Computed values

CsTlF3 (Fm-3m) was studied in DFT-LDA, where its cell volume (40 atoms) equals 810.9 Å³.
Within r²SCAN, thorium osmium germanide (ThOs2Ge2) (#139) is found to have a conventional cell volume (Z = 2) of 183.9 Å³.
Within HSE06+D3, tin telluride (SnTe2) (#14) is found to have a unit cell volume of 462.2 Å³, a number of atoms in the cell of 12 and a volume per atom of 38.52 Å³.
Within PET-OMat-S (machine-learned potential), scandium silver titanium oxide (ScAgTi2O6) (#121) is found to have a unit cell volume (Z = 2) of 221.3 Å³ and a volume per atom of 11.06 Å³.
Within r²SCAN, Cu2(PO4)F (#15) is found to have a cell volume (64 atoms) of 689.3 Å³ and a volume per atom of 10.77 Å³.
Si4GeC3 (#215) was studied in PET-MAD-S 1.6 (machine-learned potential), where its unit cell volume (8 atoms) equals 100.3 Å³.
Within HSE, molybdenum silicide (MoSi) (#129) is found to have a volume of the unit cell (Z = 2) of 55.07 Å³ and a volume per atom of 13.77 Å³.
Within r²SCAN+U, potassium nickel ruthenium oxide (KNiRuO4) (#2) is found to have a cell volume of 195.7 Å³ and a number of formula units Z of 2.